compound	symmetry	theory	result
LiMnCrO4	Imma	r2SCAN+U	electric field gradient (EFG) V_zz at lithium nuclei 0.029 ×10²¹ V/m²; Li-site field-gradient asymmetry parameter 0.52; Li quadrupolar coupling constant C_Q (absolute value) 0.028 MHz; max. NQR freq. (Li) 0.014 MHz; electric field gradient (EFG) V_zz at manganese nuclei -2.96 ×10²¹ V/m²; Mn-site field-gradient asymmetry parameter 0.62
CaIr4In2Ge4	I-42m	DFT (r2SCAN)	electric field gradient (EFG) V_zz at calcium nuclei 1.29 ×10²¹ V/m²; Ca-site field-gradient asymmetry parameter 0.00; Ca quadrupolar coupling constant C_Q (absolute value) 1.27 MHz; max. NQR freq. (Ca) 0.273 MHz; electric field gradient (EFG) V_zz at indium nuclei -23.7 ×10²¹ V/m²; In-site field-gradient asymmetry parameter 0.51
NiAs-type VP	P63/mmc	DFT (r2SCAN)	electric field gradient (EFG) V_zz at vanadium nuclei -2.49 ×10²¹ V/m²; V-site field-gradient asymmetry parameter 0.49; V quadrupolar coupling constant C_Q (absolute value) 3.13 MHz; max. NQR freq. (V) 0.654 MHz; electric field gradient (EFG) V_zz at phosphorus nuclei -0.91 ×10²¹ V/m²; P-site field-gradient asymmetry parameter 0.88
C22H16CoN14S2	P-1	r2SCAN+rVV10	electric field gradient (EFG) V_zz at cobalt nuclei 11.8 ×10²¹ V/m²; Co-site field-gradient asymmetry parameter 0.42; Co quadrupolar coupling constant C_Q (absolute value) 120 MHz; max. NQR freq. (Co) 25.2 MHz; electric field gradient (EFG) V_zz at sulfur nuclei 21.5 ×10²¹ V/m²; S-site field-gradient asymmetry parameter 0.03
Al1 Ge7 Ti4	I-4m2	DFT (r2SCAN)	electric field gradient (EFG) V_zz at aluminum nuclei -0.98 ×10²¹ V/m²; Al-site field-gradient asymmetry parameter 0.00; Al quadrupolar coupling constant C_Q (absolute value) 3.48 MHz; max. NQR freq. (Al) 1.04 MHz
Ba2Mn2As2O	C2/m	DFT (r2SCAN)	electric field gradient (EFG) V_zz at oxygen nuclei 2.98 ×10²¹ V/m²; O-site field-gradient asymmetry parameter 0.04; O quadrupolar coupling constant C_Q (absolute value) 1.84 MHz; max. NQR freq. (O) 0.553 MHz
RbLi6NpO6	R-3m	r2SCAN+U	electric field gradient (EFG) V_zz at rubidium nuclei 0.93 ×10²¹ V/m²; Rb-site field-gradient asymmetry parameter 0.14; Rb quadrupolar coupling constant C_Q (absolute value) 2.99 MHz; max. NQR freq. (Rb) 1.50 MHz; electric field gradient (EFG) V_zz at lithium nuclei 0.23 ×10²¹ V/m²; Li-site field-gradient asymmetry parameter 0.17
Cu1 Eu2 O14 S2 Te2	P-1	r2SCAN+U	electric field gradient (EFG) V_zz at copper nuclei -18.2 ×10²¹ V/m²; Cu-site field-gradient asymmetry parameter 0.25; Cu quadrupolar coupling constant C_Q (absolute value) 96.9 MHz; max. NQR freq. (Cu) 48.9 MHz; electric field gradient (EFG) V_zz at tellurium nuclei -48.0 ×10²¹ V/m²; Te-site field-gradient asymmetry parameter 0.19
Ge1 La1 Zn1	P63/mmc	DFT (r2SCAN)	electric field gradient (EFG) V_zz at zinc nuclei 2.77 ×10²¹ V/m²; Zn-site field-gradient asymmetry parameter 0.00; Zn quadrupolar coupling constant C_Q (absolute value) 8.18 MHz; max. NQR freq. (Zn) 2.45 MHz; electric field gradient (EFG) V_zz at germanium nuclei -4.15 ×10²¹ V/m²; Ge-site field-gradient asymmetry parameter 0.00
C3 Ga1 Y3	Pmma	DFT (r2SCAN)	electric field gradient (EFG) V_zz at gallium nuclei -10.5 ×10²¹ V/m²; Ga-site field-gradient asymmetry parameter 0.07; Ga quadrupolar coupling constant C_Q (absolute value) 43.6 MHz; max. NQR freq. (Ga) 21.8 MHz
tetragonal PdS	-	DFT (r2SCAN)	electric field gradient (EFG) V_zz at sulfur nuclei -4.24 ×10²¹ V/m²; S-site field-gradient asymmetry parameter 0.24; S quadrupolar coupling constant C_Q (absolute value) 7.11 MHz; max. NQR freq. (S) 3.59 MHz
F6 Na1 Pd1 Rb2	I4/mmm	DFT (r2SCAN)	electric field gradient (EFG) V_zz at rubidium nuclei 1.41 ×10²¹ V/m²; Rb-site field-gradient asymmetry parameter 0.00; Rb quadrupolar coupling constant C_Q (absolute value) 4.55 MHz; max. NQR freq. (Rb) 2.28 MHz; electric field gradient (EFG) V_zz at sodium nuclei -0.73 ×10²¹ V/m²; Na-site field-gradient asymmetry parameter 0.00
O8 S2 Tc1	C2/c	r2SCAN+rVV10	electric field gradient (EFG) V_zz at technetium nuclei 4.46 ×10²¹ V/m²; Tc-site field-gradient asymmetry parameter 0.25; Tc quadrupolar coupling constant C_Q (absolute value) 13.9 MHz; max. NQR freq. (Tc) 2.31 MHz; electric field gradient (EFG) V_zz at sulfur nuclei -5.30 ×10²¹ V/m²; S-site field-gradient asymmetry parameter 0.14
Bi4 Y2 Zn1	P-4m2	r2SCAN+rVV10	electric field gradient (EFG) V_zz at yttrium nuclei -0.92 ×10²¹ V/m²; Y-site field-gradient asymmetry parameter 0.52; electric field gradient (EFG) V_zz at zinc nuclei 1.70 ×10²¹ V/m²; Zn-site field-gradient asymmetry parameter 0.00; Zn quadrupolar coupling constant C_Q (absolute value) 5.03 MHz; max. NQR freq. (Zn) 1.51 MHz
Ru2MoAl	P4/mmm	DFT (r2SCAN)	electric field gradient (EFG) V_zz at ruthenium nuclei 2.73 ×10²¹ V/m²; Ru-site field-gradient asymmetry parameter 0.00; Ru quadrupolar coupling constant C_Q (absolute value) 30.4 MHz; max. NQR freq. (Ru) 9.11 MHz; electric field gradient (EFG) V_zz at molybdenum nuclei 4.74 ×10²¹ V/m²; Mo-site field-gradient asymmetry parameter 0.00
Li2 O6 P1 V1	Pna21	DFT (r2SCAN)	electric field gradient (EFG) V_zz at vanadium nuclei -4.91 ×10²¹ V/m²; V-site field-gradient asymmetry parameter 0.60; V quadrupolar coupling constant C_Q (absolute value) 6.18 MHz; max. NQR freq. (V) 1.27 MHz; electric field gradient (EFG) V_zz at phosphorus nuclei -2.74 ×10²¹ V/m²; P-site field-gradient asymmetry parameter 0.34
Nb6 Sn6 Sr1	P6/mmm	DFT (r2SCAN)	electric field gradient (EFG) V_zz at strontium nuclei -2.08 ×10²¹ V/m²; Sr-site field-gradient asymmetry parameter 0.00; Sr quadrupolar coupling constant C_Q (absolute value) 15.4 MHz; max. NQR freq. (Sr) 2.56 MHz; electric field gradient (EFG) V_zz at niobium nuclei 10.6 ×10²¹ V/m²; Nb-site field-gradient asymmetry parameter 0.89
Sn4 Y1	Imma	DFT (r2SCAN)	electric field gradient (EFG) V_zz at yttrium nuclei 3.59 ×10²¹ V/m²; Y-site field-gradient asymmetry parameter 0.85
Ir1 Y1 Zr1	Pnma	DFT (r2SCAN)	electric field gradient (EFG) V_zz at yttrium nuclei -2.46 ×10²¹ V/m²; Y-site field-gradient asymmetry parameter 0.27; electric field gradient (EFG) V_zz at zirconium nuclei 3.83 ×10²¹ V/m²; Zr-site field-gradient asymmetry parameter 0.34; Zr quadrupolar coupling constant C_Q (absolute value) 16.3 MHz; max. NQR freq. (Zr) 4.78 MHz
Cu8 Rh1 Zn6	R-3	DFT (r2SCAN)	electric field gradient (EFG) V_zz at rhodium nuclei -3.17 ×10²¹ V/m²; Rh-site field-gradient asymmetry parameter 0.00; electric field gradient (EFG) V_zz at zinc nuclei -5.22 ×10²¹ V/m²; Zn-site field-gradient asymmetry parameter 0.73; Zn quadrupolar coupling constant C_Q (absolute value) 15.4 MHz; max. NQR freq. (Zn) 4.26 MHz
Hf1 K1 O3 Rb1	C2/c	DFT (r2SCAN)	electric field gradient (EFG) V_zz at rubidium nuclei 5.55 ×10²¹ V/m²; Rb-site field-gradient asymmetry parameter 0.77; Rb quadrupolar coupling constant C_Q (absolute value) 17.9 MHz; max. NQR freq. (Rb) 9.80 MHz; electric field gradient (EFG) V_zz at potassium nuclei 2.46 ×10²¹ V/m²; K-site field-gradient asymmetry parameter 0.37
Ir1 Sc3 Te2 Zr3	P-62m	DFT (r2SCAN)	electric field gradient (EFG) V_zz at scandium nuclei -2.62 ×10²¹ V/m²; Sc-site field-gradient asymmetry parameter 0.47; Sc quadrupolar coupling constant C_Q (absolute value) 14.0 MHz; max. NQR freq. (Sc) 2.92 MHz; electric field gradient (EFG) V_zz at zirconium nuclei 5.12 ×10²¹ V/m²; Zr-site field-gradient asymmetry parameter 0.95
Cl1 O3 Tl1	R3m	DFT (r2SCAN)	electric field gradient (EFG) V_zz at oxygen nuclei 18.6 ×10²¹ V/m²; O-site field-gradient asymmetry parameter 0.08; O quadrupolar coupling constant C_Q (absolute value) 11.5 MHz; max. NQR freq. (O) 3.46 MHz
K1 O1 Tl1	C2/m	DFT (r2SCAN)	electric field gradient (EFG) V_zz at potassium nuclei -0.77 ×10²¹ V/m²; K-site field-gradient asymmetry parameter 0.55; K quadrupolar coupling constant C_Q (absolute value) 1.12 MHz; max. NQR freq. (K) 0.586 MHz; electric field gradient (EFG) V_zz at thallium nuclei -32.0 ×10²¹ V/m²; Tl-site field-gradient asymmetry parameter 0.21